{"formula": "GaBiTeO6", "sg": "P312", "case": "Ga_Bi", "xc": "r2SCAN with HSE06 band edges", "zero phonon line (hole capture at charge -1) [eV]": 2.74, "relaxation energy (hole capture at charge -1) [eV]": 0.98, "mean phonon energy (hole capture at charge -1) [meV]": 60, "lower bound on the Huang Rhys factor (hole capture at charge -1)": 16.3, "classical barrier to nonradiative capture (hole capture at charge -1) [eV]": 0.79, "emission peak if radiative (hole capture at charge -1) [eV]": 1.76}